Formula, Symmetry, Theory, Conventional cell volume (14 atoms) [Å³]
Ge3Si3N8, "P-6, no. 174", PET-OMat-S (machine-learned potential), 162.5